Within DFT (PBE), tetragonal LLTO (Ti₂LaLiO₆) is found to have a volume of the unit cell (Z = 1) of 117.9 Å³.

TcNbO₄ [I4₁md] was studied in DFT (r2SCAN), where its volume of the unit cell (24 atoms) equals 271.2 Å³.

Within DFT (PBE), SnNb₃ [Pm-3m] is found to have a volume of the unit cell (Z = 1) of 75.22 Å³.

Within DFT (r2SCAN), Be₂CuRh₃ [P4/mmm] is found to have a volume of the unit cell of 67.74 Å³ and a number of atoms in the cell of 6.